With r²SCAN, we obtain for Ca₂Ga₂In (C2/m) a unit-cell volume (Z = 4) of 498.4 Å³ and a volume per atom of 24.92 Å³.
With r²SCAN, we obtain for BMg₂O₅Sc (Pbam) a conventional cell volume (36 atoms) of 361.8 Å³ and a volume per atom of 10.05 Å³.
With SevenNet-l3i5 (machine-learned potential), we obtain for CaInLiY (F4̄3m) a unit cell volume (16 atoms) of 434.2 Å³.
With r2SCAN+rVV10, we obtain for Ce₃Rb₄S₈Tb (R3̄m) a volume of the conventional unit cell (hexagonal axes) of 1392 Å³ and a number of atoms in the cell of 48.